First-principles data

At the PBEsol level, TiSi<sub>2</sub>O<sub>6</sub> (P-31m, #162) shows a volume of the unit cell of 77.63 Å³ and a number of atoms in the cell of 9.

According to TM, hexagonal beryllium nitride has a unit cell volume of 67.67 Å³ and a number of atoms in the cell of 10.

According to r2SCAN+D3(BJ), InSbTe<sub>3</sub> (Cm, #8) has a unit-cell volume (10 atoms) of 321.0 Å³ and a volume per atom of 32.10 Å³.

At the r2SCAN level, wurtzite magnesium telluride shows a cell volume V (Z = 2) of 134.9 Å³ and a volume per atom of 33.73 Å³.

According to r2SCAN+D4, RbNaAuSb (Ama2) has a unit cell volume of 513.4 Å³ and a number of atoms in the cell of 16.

According to PET-OMat-S (machine-learned potential), Ir<sub>3</sub>Rh intermetallic (Pm-3m, #221) has a unit cell volume (4 atoms) of 57.52 Å³.

According to r2SCAN, EuNiN (P42/mmc) has a conventional cell volume of 93.30 Å³, a number of atoms in the cell of 6 and a volume per atom of 15.55 Å³.

At the r2SCAN level, TiNbMo<sub>14</sub> intermetallic (Cmmm, #65) shows a cell volume V of 506.4 Å³ and a number of formula units Z of 2.

At the r2SCAN+rVV10 level, LiAg2VO4 (I-4) shows a cell volume V (Z = 2) of 206.2 Å³.

According to MACE-MPA-0 (machine-learned potential), HgZn3O4 (P3m1) has a unit cell volume of 109.7 Å³ and a number of formula units Z of 1.

According to r2SCAN, Ti<sub>4</sub>Ru<sub>2</sub>CN (P-3m1, #164) has a unit-cell volume (Z = 1) of 99.51 Å³.

According to MACE-MPA-0 (machine-learned potential), Co<sub>3</sub>Pd intermetallic (C2/m, #12) has a volume of the conventional unit cell of 195.4 Å³ and a number of atoms in the cell of 16.

At the r2SCAN+rVV10 level, TaNbGe2As6 (C2/m) shows a volume of the unit cell of 3045 Å³ and a number of atoms in the cell of 160.

According to PET-OMat-S (machine-learned potential), TiW (Cmme) has a unit cell volume (8 atoms) of 132.3 Å³ and a volume per atom of 16.53 Å³.

At the r2SCAN level, titanium niobium nitride (Ti<sub>4</sub>NbN<sub>5</sub>) (C2/m, #12) shows a volume of the unit cell of 194.6 Å³ and a number of formula units Z of 2.

According to MACE-MPA-0 (machine-learned potential), zircon-type dysprosium vanadate has a conventional cell volume (Z = 4) of 333.6 Å³.

At the r2SCAN+rVV10 level, Pb<sub>2</sub>O(SeO<sub>3</sub>) (C2/m, #12) shows a volume of the unit cell (28 atoms) of 492.5 Å³.

At the r2SCAN+rVV10 level, In<sub>2</sub>SiSeS<sub>2</sub> (C2/m, #12) shows a conventional cell volume of 626.6 Å³ and a number of formula units Z of 4.

According to SevenNet-l3i5+D3(BJ) (machine-learned potential), RbNaO8I2 (R-3m) has a unit cell volume (hexagonal axes) of 629.1 Å³, a number of atoms in the cell of 36 and a volume per atom of 17.48 Å³.

At the PBE level, samarium nickel silicide (Sm<sub>2</sub>Ni<sub>3</sub>Si<sub>5</sub>) (Ibam, #72) shows a cell volume of 620.0 Å³ and a number of formula units Z of 4.

At the PBEsol level, V<sub>6</sub>PtAl intermetallic (Pm-3, #200) shows a unit cell volume (Z = 1) of 107.1 Å³ and a volume per atom of 13.39 Å³.

According to HSE06, scandium titanium nitride (ScTi<sub>2</sub>N<sub>3</sub>) (P-3m1, #164) has a unit-cell volume (6 atoms) of 59.25 Å³.

At the PBE+D3 level, dithallium telluride (Tl<sub>2</sub>Te) (C2/c, #15) shows a conventional cell volume (132 atoms) of 4351 Å³.

At the r2SCAN+U level, Ta2V4O9 (Pbcn) shows a unit cell volume of 672.6 Å³ and a number of atoms in the cell of 60.

At the PBEsol level, Na2ZnHfO4 (C2/m) shows a unit cell volume of 184.3 Å³ and a number of formula units Z of 2.

According to PBEsol, tin(IV) sulfide (SnS<sub>2</sub>) (Fd-3m, #227) has a unit-cell volume (48 atoms) of 1112 Å³ and a volume per atom of 23.16 Å³.

According to SevenNet-0 (machine-learned potential), SrCo<sub>3</sub>Al<sub>2</sub> intermetallic (P6/mmm, #191) has a volume of the unit cell of 96.26 Å³ and a number of atoms in the cell of 6.

At the r2SCAN level, Se<sub>6</sub>S<sub>2</sub> (P2<sub>1</sub>/c, #14) shows a unit-cell volume (Z = 4) of 1020 Å³ and a volume per atom of 31.89 Å³.

According to r2SCAN, barium iridium oxide (Ba<sub>2</sub>IrO<sub>3</sub>) (Immm, #71) has a cell volume of 209.4 Å³ and a number of atoms in the cell of 12.

According to vdW-DF-C09, TiCd<sub>2</sub> intermetallic (P4/nmm, #129) has a unit cell volume (Z = 2) of 111.7 Å³ and a volume per atom of 18.61 Å³.

According to PBE, GdPtSn intermetallic (P-62m, #189) has a volume of the conventional unit cell of 201.9 Å³ and a number of atoms in the cell of 9.

At the PBE level, Mo<sub>2</sub>RhNiAl<sub>4</sub> intermetallic (R-3m, #166) shows a cell volume (hexagonal axes, 24 atoms) of 339.0 Å³ and a volume per atom of 14.12 Å³.